Simulation summary

compound; space group; method; remark; result
Ti2ZnGe3; No. 38; PBEsol; -; lowest zone-center optical phonon frequency (negative if imaginary) 91.96 cm-1
Ba2VO4; No. 14; r2SCAN+U; -; "ΔE_hull 0.0 meV atom⁻¹; crystal density 5.33 g/cm^3"
NaGaOSe; No. 26; r2SCAN; -; "Na-site V_zz 0.57 ×10²¹ V/m²; Na-site field-gradient asymmetry parameter 0.76; unsigned quadrupole coupling constant (QCC) of Na 1.44 MHz; highest-frequency Na NQR line 0.788 MHz; Ga-site V_zz -5.88 ×10²¹ V/m²; Ga-site field-gradient asymmetry parameter 0.29"
LiAgIn2S4; No. 82; PBEsol; doubtful; static dielectric constant ε_0 9.3